According to r2SCAN+U, RbUV2O8 (P-3m1) has an EFG tensor eigenvalue V_zz for Rb of -2.21 ×10²¹ V/m², a (V_xx − V_yy)/V_zz at the Rb site of 0.00, a size of the Rb NMR quadrupolar coupling C_Q of 7.12 MHz, a max. NQR freq. (Rb) of 3.56 MHz, an EFG tensor eigenvalue V_zz for V of -2.70 ×10²¹ V/m² and a (V_xx − V_yy)/V_zz at the V site of 0.00. At the r2SCAN+rVV10 level, tetragonal AgTlI₂ (I4/mcm, #140) shows a per-axis rms displacement of Tl atoms from equilibrium at 0 K of 0.051 angstrom, a per-axis rms displacement of Ag atoms from equilibrium at 0 K of 0.059 angstrom and a per-axis rms displacement of I atoms from equilibrium at 0 K of 0.048 angstrom.